Computed values

Crystal; Space group; Theory; E_f [eV/atom]
YNi4Ge2; P42/mnm; r2SCAN meta-GGA; -0.51
PbSn7O16; Fmmm; r2SCAN+rVV10; -1.83